compound & space group & case & observed & method & remark & result \\
\hline
tetragonal K$_{2}$EuCuCl$_{6}$ & I4/mmm, tetragonal & - & - & r²SCAN+rVV10 & - & distance to the convex hull 61 meV per atom; cohesive energy (E$_{coh}$) 3.62 eV/atom; D$_{calc}$ 3.08 g cm⁻³ \\
SrAlGaSe4 & Ama2 & - & - & MACE-MPA-0 (machine-learned potential) & - & Hill-averaged shear modulus G$_{H}$ 19.67 GPa; Hill-averaged Young's modulus 49.12 GPa; ν$_{H}$ 0.249; longitudinal sound speed in the polycrystalline material 3.704 km/s; polycrystalline transverse sound velocity 2.142 km/s; θ$_{D}$^el 234.0 K \\
orthorhombic CsCeSeF$_{2}$ & Cmcm, orthorhombic & - & - & r²SCAN+rVV10 & - & electric field gradient (EFG) V$_{zz}$ at fluorine nuclei 0.24 ×10²¹ V/m²; asymmetry parameter η of the F EFG tensor 0.13 \\
monoclinic YMgFe & C2/m, monoclinic & - & - & r²SCAN with spin–orbit coupling & - & spin magnetisation 0.34 T \\
rhombohedral LaAgO$_{2}$ & R-3m, rhombohedral & - & - & r2SCAN & - & computed lowest direct bandgap 3.46 eV \\
hexagonal GaTi$_{4}$N$_{3}$ & P6$_{3}$/mmc, hexagonal & - & - & r2SCAN & - & ρ (I ∥ a) at 300 K 49 uOhm cm; c-axis resistivity at 300 K 50 uOhm cm \\
orthorhombic IrZnIn & Pmmm, orthorhombic & - & - & r2SCAN & - & C$_{abs}$/V of a small sphere in water (400–700 nm) 32 μm²/μm³; C$_{abs}$/V of a small sphere in water (700–1350 nm) 8.2 μm²/μm³ \\
rutile-type RhO$_{2}$ (100) & - & O-terminated, with Rh beneath & - & r2SCAN & - & perpendicular relaxation of the outermost oxygen atoms away from the slab's central plane 0.02 Å \\
hexagonal YbAgSi & P-62m, hexagonal & - & - & r2SCAN & - & enthalpy of formation -0.48 eV/atom \\
Ni2P5O15 & P2/c & - & - & HSE06 & - & computed bandgap E$_{g}$ for a single spin orientation 7.55 eV \\
orthorhombic Sb(SO$_{4}$)F$_{3}$ & P2$_{1}$2$_{1}$2$_{1}$, orthorhombic & - & - & r²SCAN with spin–orbit coupling & - & bandgap (r2SCAN, SOC included) 3.87 eV \\
tetragonal KS$_{2}$ & I-42d, tetragonal & - & - & r²SCAN+rVV10 & - & distance to the convex hull 9 meV per atom; cohesive energy (E$_{coh}$) 3.18 eV/atom; D$_{calc}$ 2.06 g cm⁻³ \\
orthorhombic CaSeO$_{3}$ & Pnma, orthorhombic & - & - & r2SCAN & - & distance to the convex hull 22 meV per atom; cohesive energy (E$_{coh}$) 4.64 eV/atom; D$_{calc}$ 3.85 g cm⁻³ \\
AgP15 & P-1 & As on P's site, site 2i at 0.37 0.55 0.63, in the growth that favours it most & - & r²SCAN+rVV10 with HSE06 band edges & - & defect formation energy E^f for a mid-gap Fermi level 0.03 eV \\
La2MgAu4Al3 & P-4m2 & - & - & r2SCAN & - & V/N 21.3 Å3/atom \\
zinc-blende GaBi & - & - & - & r²SCAN+rVV10 & - & C$_{abs}$/V of a small sphere in water (400–700 nm) 10 μm²/μm³; C$_{abs}$/V of a small sphere in water (700–1350 nm) 4.4 μm²/μm³ \\
BaCa2LaPd & P4/mmm & - & - & r2SCAN & - & size of the Ca NMR quadrupolar coupling C$_{Q}$ 4.89 MHz; frequency of the uppermost Ca NQR line 1.05 MHz; electric field gradient (EFG) V$_{zz}$ at lanthanum nuclei -7.80 ×10²¹ V/m²; asymmetry parameter η of the La EFG tensor 0.00; size of the La NMR quadrupolar coupling C$_{Q}$ 38.9 MHz; frequency of the uppermost La NQR line 8.33 MHz \\
a-Ga$_{0.8}$Hf$_{0.2}$O$_{1.37}$N$_{0.15}$ on Si & - & - & - & r2SCAN & a learned potential made the glass; this method failed its lab check & insulator density 5.940 g cm⁻³; optical permittivity of the dielectric 3.749 \\
amorphous As37Te35Se28 & - & - & - & r2SCAN & a learned potential made the glass & total dielectric constant (electronic + ionic) 19.557 \\
Ni2B & C2/m & - & - & r2SCAN & - & C$_{abs}$/V of a small sphere in water (400–700 nm) 18 μm²/μm³; C$_{abs}$/V of a small sphere in water (700–1350 nm) 4.5 μm²/μm³ \\
orthorhombic Cs$_{2}$CdBr$_{4}$ & Pnma, orthorhombic & - & - & r2SCAN & - & computed electronic band gap 3.95 eV \\
orthorhombic InAl$_{2}$NP$_{2}$ & Imm2, orthorhombic & - & - & PET-MAD-S 1.6 (machine-learned potential) & - & lowest Γ-point phonon frequency excluding acoustic modes (imaginary reported as negative) 120.5 cm-1 \\
CaMn3O5 & P21/m & - & - & HSE06 & - & clamped-ion dielectric permittivity ε(∞) 15.0; n 3.87; refractive index anisotropy (Δn) 3.484; reflectivity below the band gap 0.347; clamped-ion polarisability 19.5 Å³ per formula unit \\
4H-SiC & - & Cr atom occupying a C lattice site, site 2a at 0 0 0.19 & SiC (4H, P63mc): defect level below the conduction band = 0.74 eV (for Cr, donor, deeper level), defect level below the conduction band = 0.74 eV (for Cr, donor) & DD-RSH-CAM & further charges may be stable & (+1/0) charge transition level above the VBM 2.60 eV; (+1/0) charge transition level below the CBM 0.76 eV \\
SrB2Br8 & C2/c & - & - & HSE06 & - & computed electronic band gap 5.53 eV \\
orthorhombic Y$_{2}$Co$_{3}$Ge$_{4}$ & Cmce, orthorhombic & - & - & r2SCAN & - & mean Bader charge on yttrium atoms 1.62 e; mean Bader charge on cobalt atoms -0.30 e; mean Bader charge on germanium atoms -0.59 e \\
hcp Co & P63/mmc & - & a = 2.507, c = 4.072 Å (hcp, 298 K) & vdW-DF-cx & - & a 2.463 Å; lattice constant c 3.977 Å \\
tetragonal Ca$_{5}$Al$_{2}$Sn & I4/mcm, tetragonal & - & - & r2SCAN & - & distance to the convex hull 38 meV per atom; cohesive energy (E$_{coh}$) 3.01 eV/atom; D$_{calc}$ 2.48 g cm⁻³; formation energy with SOC -0.402 eV/atom \\
cubic Cs$_{2}$NaGaH$_{6}$ & Fm-3m, cubic & - & - & HSE06 & - & computed electronic band gap 2.05 eV \\
trigonal KCaBe$_{2}$(BO$_{3}$)$_{2}$F & P-31c, trigonal & holes & - & r²SCAN with spin–orbit coupling & - & maximum PF/τ at 300 K 19 ×10¹⁰ W/(m K² s); maximum PF/τ at 600 K 21 ×10¹⁰ W/(m K² s); maximum PF/τ at 900 K 20 ×10¹⁰ W/(m K² s) \\
KLa2NbO6 & C2/m & at 300 K & - & r2SCAN & - & phonon frequency below which 50% of the heat is carried 53 cm-1; phonon frequency below which 90% of the heat is carried 155 cm-1 \\
orthorhombic NbCo$_{6}$Ga$_{5}$ & Cmmm, orthorhombic & - & - & r2SCAN & - & C11 315 GPa; C12 80.9 GPa; C13 139 GPa; C22 303 GPa; C23 133 GPa; C33 295 GPa \\